Simulation summary

r²SCAN run on HfCoSi3 [Cmmm] finished: energy above hull = 35 meV/atom, cohesive energy = 5.57 eV/atom, states at Fermi level = 0.26 per eV per atom, unenhanced Sommerfeld coefficient = 3.05 mJ/(mol K²), density = 7.32 g/cm³, formation energy with spin-orbit coupling = -0.546 eV/atom
r²SCAN run on Hg3KRb4F12 [Im-3m] finished: energy above hull = 1 meV/atom, cohesive energy = 3.04 eV/atom, states at Fermi level = 0.29 per eV per atom, unenhanced Sommerfeld coefficient = 13.8 mJ/(mol K²), density = 5.23 g/cm³, formation energy with spin-orbit coupling = -2.251 eV/atom
r²SCAN+U run on Ti4Fe2Ba2O13 [C2/m] finished: isochoric heat capacity (50 K) = 57 J/(mol K), isochoric heat capacity (100 K) = 162 J/(mol K), isochoric heat capacity (200 K) = 321 J/(mol K), isochoric heat capacity (298 K) = 405 J/(mol K), isochoric heat capacity (600 K) = 487 J/(mol K), isochoric heat capacity (1000 K) = 510 J/(mol K)
r²SCAN run on CrBeLa3S7 [P63] finished: vibrational entropy (50 K) = 35 J/(mol K), vibrational entropy (100 K) = 108 J/(mol K), vibrational entropy (200 K) = 247 J/(mol K), vibrational entropy (298 K) = 349 J/(mol K), vibrational entropy (600 K) = 546 J/(mol K), vibrational entropy (1000 K) = 696 J/(mol K)
r²SCAN run on Rh4RuV4 [I4/mmm] finished: energy above hull = 89 meV/atom, cohesive energy = 5.52 eV/atom, states at Fermi level = 0.88 per eV per atom, unenhanced Sommerfeld coefficient = 18.63 mJ/(mol K²), density = 9.71 g/cm³
PBEsol+DMFT run on NiSiP2 [C2] finished: electronic heat capacity coefficient γ = 4.856 mJ/(mol K²)
PET-OMAD-S (machine-learned potential) run on gallium arsenide (GaAs) [P63/mmc] finished: entropy at 298.15 K = 86.36 J/(mol K) [measured: GaAs (F-43m): standard entropy 64.2 J/(mol K) (298 K)]
r²SCAN run on Zn6RhMg12 [R-3] finished: energy above hull = 47 meV/atom, cohesive energy = 1.95 eV/atom, states at Fermi level = 0.32 per eV per atom, unenhanced Sommerfeld coefficient = 14.1 mJ/(mol K²), density = 3.69 g/cm³
r²SCAN run on CaCu4P2 [P42/mnm] finished: isochoric heat capacity (50 K) = 42.0 J/(mol K), isochoric heat capacity (100 K) = 101.5 J/(mol K), isochoric heat capacity (200 K) = 148.4 J/(mol K), isochoric heat capacity (298 K) = 161.7 J/(mol K), isochoric heat capacity (600 K) = 171.5 J/(mol K), isochoric heat capacity (1000 K) = 173.6 J/(mol K)
r²SCAN run on CuPd12Mn3 [P4/mmm] finished: energy above hull = 9 meV/atom, cohesive energy = 4.21 eV/atom, states at Fermi level = 0.88 per eV per atom, unenhanced Sommerfeld coefficient = 33.4 mJ/(mol K²), density = 10.64 g/cm³
r²SCAN run on Hf3TaRh2 [P4/mmm] finished: energy above hull = 30 meV/atom, cohesive energy = 6.93 eV/atom, states at Fermi level = 0.57 per eV per atom, unenhanced Sommerfeld coefficient = 8.04 mJ/(mol K²), density = 14.16 g/cm³, formation energy with spin-orbit coupling = -0.614 eV/atom
PET-OMAD-S (machine-learned potential) run on WTi2 [I4/mmm] finished: lowest optical phonon at the zone centre (negative if imaginary) = 186.2 cm⁻¹, mean linear thermal expansion coefficient at 300 K = 3.805 10⁻⁶/K, mean Grüneisen parameter at 300 K = 0.610, heat capacity at constant pressure at 300 K = 71.04 J/(mol K), entropy at 298.15 K = 105.96 J/(mol K)
r²SCAN run on MnWB [Pmma] finished: energy above hull = 47 meV/atom, cohesive energy = 6.11 eV/atom, states at Fermi level = 0.44 per eV per atom, unenhanced Sommerfeld coefficient = 3.15 mJ/(mol K²), density = 12.99 g/cm³, formation energy with spin-orbit coupling = -0.299 eV/atom
r²SCAN, harmonic, at constant volume run on CuYTe2 [P2/m] finished: harmonic heat capacity at 298 K by r2SCAN = 97.2 J/(mol K)
r²SCAN run on Al3Ga2CuY3 [P-62m] finished: energy above hull = 0.0 meV/atom, cohesive energy = 4.30 eV/atom, states at Fermi level = 0.47 per eV per atom, unenhanced Sommerfeld coefficient = 9.99 mJ/(mol K²), density = 5.14 g/cm³
r²SCAN run on B2 CoHf [Pm-3m] finished: isochoric heat capacity (50 K) = 14.6 J/(mol K), isochoric heat capacity (100 K) = 34.0 J/(mol K), isochoric heat capacity (200 K) = 45.0 J/(mol K), isochoric heat capacity (298 K) = 47.6 J/(mol K), isochoric heat capacity (600 K) = 49.4 J/(mol K), isochoric heat capacity (1000 K) = 49.6 J/(mol K)
PBEsol run on titanium monoselenide (TiSe) [P-6m2] finished: lowest optical phonon at the zone centre (negative if imaginary) = 272.4 cm⁻¹, mean linear thermal expansion coefficient at 300 K = 9.250 10⁻⁶/K, thermal expansion coefficient across the c axis at 300 K = 9.673 10⁻⁶/K, thermal expansion coefficient along the c axis at 300 K = 8.406 10⁻⁶/K, mean Grüneisen parameter at 300 K = 1.537, heat capacity at constant pressure at 300 K = 46.16 J/(mol K)
r²SCAN run on CuCa2 [Pnma] finished: energy above hull = 70 meV/atom, cohesive energy = 2.70 eV/atom, states at Fermi level = 0.71 per eV per atom, unenhanced Sommerfeld coefficient = 4.98 mJ/(mol K²), density = 2.82 g/cm³
r²SCAN+rVV10 run on ordered Sr0.5Ca0.5MgBi2 [I4mm] finished: energy above hull = 27 meV/atom, cohesive energy = 2.93 eV/atom, states at Fermi level = 0.22 per eV per atom, unenhanced Sommerfeld coefficient = 2.12 mJ/(mol K²), density = 6.90 g/cm³, formation energy with spin-orbit coupling = -0.668 eV/atom
r²SCAN+rVV10 run on InYSe2 [R-3m] finished: vibrational entropy (50 K) = 33.6 J/(mol K), vibrational entropy (100 K) = 78.8 J/(mol K), vibrational entropy (200 K) = 139.6 J/(mol K), vibrational entropy (298 K) = 178.0 J/(mol K), vibrational entropy (600 K) = 246.4 J/(mol K), vibrational entropy (1000 K) = 297.2 J/(mol K)
PET-OMAD-S (machine-learned potential) run on ScInO3 [R3c] finished: lowest optical phonon at the zone centre (negative if imaginary) = 138.1 cm⁻¹, mean linear thermal expansion coefficient at 300 K = 7.771 10⁻⁶/K, thermal expansion coefficient across the c axis at 300 K = 5.378 10⁻⁶/K, thermal expansion coefficient along the c axis at 300 K = 12.56 10⁻⁶/K, mean Grüneisen parameter at 300 K = 1.414, heat capacity at constant pressure at 300 K = 100.30 J/(mol K)
r²SCAN run on Ir2SrGe2 [I4/mmm] finished: isochoric heat capacity (50 K) = 39.5 J/(mol K), isochoric heat capacity (100 K) = 82.5 J/(mol K), isochoric heat capacity (200 K) = 111.0 J/(mol K), isochoric heat capacity (298 K) = 118.0 J/(mol K), isochoric heat capacity (600 K) = 123.0 J/(mol K), isochoric heat capacity (1000 K) = 124.0 J/(mol K)
PBEsol+DMFT run on Mn3Nb2Sc [P4/mmm], at 4 GPa (remark: doubtful: the result may owe much to the strain of another method's geometry) finished: electronic heat capacity coefficient γ = 39.756 mJ/(mol K²)
r²SCAN run on Mg14YLa [P-6m2] finished: energy above hull = 99 meV/atom, cohesive energy = 1.98 eV/atom, states at Fermi level = 0.63 per eV per atom, unenhanced Sommerfeld coefficient = 23.8 mJ/(mol K²), density = 2.37 g/cm³